Computed values

crystal; symmetry; method; remark; result
Sc-Cu compound Sc3Cu; Pnma, no. 62; r2SCAN+rVV10; -; cell volume V (Z = 4) 330.9 Å³
HfMn2TeO8; Cmmm, no. 65; MS-PBEl; -; "unit cell volume 272.3 Å³; number of formula units Z 2"
Cd2HgZn2Se5 (cadmium mercury zinc selenide); Cm, no. 8; PET-OMAD-S (machine-learned potential); -; "unit-cell volume 515.5 Å³; number of formula units Z 2"
Ba2CoSbO6; Fm-3m; r2SCAN-L; not the ground state; cell volume V (Z = 4) 533.6 Å³
Zr3Pd4P4 (zirconium palladium phosphide); I-42m, no. 121; r2SCAN meta-GGA; -; "conventional cell volume 381.5 Å³; number of atoms in the cell 22"
Ir2NiCuAl4; Amm2; r2SCAN meta-GGA; -; conventional cell volume (Z = 2) 207.3 Å³
LaNi2Rh3; P6/mmm; r2SCAN meta-GGA; -; "unit cell volume (6 atoms) 95.94 Å³; volume per atom 15.99 Å³"
CuGaO2; R3m; PET-OMAD-S (machine-learned potential); -; unit cell volume (hexagonal axes, 12 atoms) 142.2 Å³
Au3La3SbP2H3; R3, no. 146; DFT (PBEsol); -; "volume of the unit cell (hexagonal axes) 653.3 Å³; number of atoms in the cell 36"
ZnSc2CrO6 (zinc scandium chromium oxide); Ibca, no. 73; r2SCAN+U; -; unit cell volume (80 atoms) 880.0 Å³
YInV2O8 (yttrium indium vanadium oxide); I-4, no. 82; PET-MAD-S 1.6 (machine-learned potential); -; "unit cell volume 273.3 Å³; number of atoms in the cell 24"
PtTiSe2Te2; Cm, no. 8; r2SCAN+rVV10; -; "cell volume V (Z = 2) 293.0 Å³; volume per atom 24.42 Å³"
Cu-Ni compound Cu11Ni; P-6m2, no. 187; DFT (PBE); -; cell volume (Z = 1) 142.7 Å³
LuAlO3; P63cm; r2SCAN meta-GGA; -; "unit-cell volume 335.4 Å³; number of atoms in the cell 30"
SnCdRbCsTe4; I222, no. 23; DFT (PBEsol); -; "cell volume (Z = 2) 584.8 Å³; volume per atom 36.55 Å³"
CdHg3S4 (cadmium mercury sulfide); Amm2, no. 38; DFT (PBEsol); -; "cell volume 426.8 Å³; number of formula units Z 2; volume per atom 26.67 Å³"
MgFeF4 (magnesium iron fluoride); Cmmm, no. 65; DFT (PBEsol); -; unit cell volume (Z = 2) 137.7 Å³
MgCu3O4 (magnesium copper oxide); Pm, no. 6; SevenNet-l3i5 (machine-learned potential); -; "volume of the conventional unit cell 91.87 Å³; number of atoms in the cell 8"
Mg2AlSiSe4; P-3m1; HSE06 hybrid DFT; -; "unit cell volume 372.3 Å³; number of atoms in the cell 16; volume per atom 23.27 Å³"
AuCu2GaS4 (gold copper gallium sulfide); P1, no. 1; PET-OMAD-S (machine-learned potential); -; "volume of the conventional unit cell 298.2 Å³; number of atoms in the cell 16; volume per atom 18.64 Å³"
Cs2KNa3F6 (cesium potassium sodium fluoride); C2, no. 5; DFT (PBEsol); -; unit-cell volume (Z = 2) 445.5 Å³
Ta-Mo compound TaMo3; Pmma, no. 51; EAM (force field); -; "unit cell volume 128.7 Å³; number of atoms in the cell 8"
GaBNAs; P-6m2, no. 187; PET-MAD-S 1.6+D3(BJ) (machine-learned potential); -; "unit-cell volume 64.26 Å³; number of formula units Z 1"
1T-PtS2; P-3m1; r2SCAN+D3(BJ); -; unit cell volume (3 atoms) 55.59 Å³